{"formula": "RaTiN₂", "sg": "#64", "xc": "r²SCAN+rVV10", "magnetic moment [μB/formula unit]": 0.00}